Computed values

Q: What does r²SCAN give for PbFCl-type PrOCl in P4/nmm (at 300 K)?
A: The lattice thermal conductivity κ<sub>L</sub> is 5.9 W/mK, the κ<sub>L</sub> (isotopically pure) is 5.9 W/mK, the lattice contribution to the thermal conductivity with 100 nm grains is 4.6 W/mK, the lattice thermal diffusivity is 3.1 mm²/s, the heat capacity at constant volume (C<sub>v</sub>) is 1.90 MJ/(m³ K) and the heat-capacity-weighted anharmonic linewidth (% of frequency) is 2.0.

Task: estimate the r²SCAN result for Pt2AgB in R-3m.
Answer: average atomic basin volume of platinum from Bader analysis 17.4 Å³, average atomic basin volume of silver from Bader analysis 17.3 Å³ and average atomic basin volume of boron from Bader analysis 5.5 Å³

Q: What does r²SCAN give for radium cobalt phosphide (RaCo<sub>2</sub>P<sub>2</sub>) in I4/mmm?
A: The net magnetic moment μ is 0.22 μ_B/atom.

Q: What does PBEsol+SOC give for SrTiPt2Al in I-4m2?
A: The calculated energy gap is 0.00 eV.

Q: What does r2SCAN+U give for La2MgFeO6 in C2/m?
A: The C46 is -11.1 GPa.

Q: What does r²SCAN give for MoAl3 in C2/m?
A: The C44 is 128 GPa, the C55 is 93.6 GPa, the C66 is 132 GPa, the C15 is 1.4 GPa, the C25 is -0.5 GPa and the C35 is -23.4 GPa.

Task: estimate the r2SCAN+rVV10 with HSE06 band edges result for Sr<sub>K</sub> in K<sub>2</sub>TeI<sub>6</sub> in P2<sub>1</sub>/c (remark: further charges may be stable).
Answer: zero-phonon line energy E<sub>ZPL</sub> for capture of a hole by the defect with charge 0 1.39 eV, Franck–Condon shift for hole capture at charge 0 0.66 eV, average phonon energy for hole capture in charge state 0 9 meV, lower bound on the Huang–Rhys factor S for hole capture in charge state 0 70.3, classical nonradiative hole-trapping barrier (defect charge 0 before capture) 0.20 eV and luminescence peak if a centre of charge 0 captures a hole radiatively 0.72 eV

Q: What does r2SCAN+rVV10 give for Mn2TaS6 in C2/m?
A: The ρ is 4.58 g/cm^3.

Task: estimate the r2SCAN+rVV10 result for chalcopyrite MgSnAs2 in I-42d.
Answer: Δa/a (%) per 1% ΔV/V 0.34 and percent expansion of the c axis for 1% volume expansion 0.33

Task: estimate the PBEsol result for Pb<sub>3</sub>S<sub>2</sub>BrCl in Cm.
Answer: mean atomic volume 31.4 A^3/atom

Task: estimate the r2SCAN+rVV10 result for rubidium erbium indium iodide (Rb<sub>2</sub>ErInI<sub>6</sub>) in R-3.
Answer: conduction-band effective mass 0.76 m_0

Measurements on SnO2 (P42/mnm) find a band gap of 3.7 eV (n-type).
Q: What does vdW-DF-C09 give for tetragonal rutile SnO<sub>2</sub> (-0.75% biaxial strain in the (100) plane)?
A: The calculated minimum direct energy gap is 0.523 eV.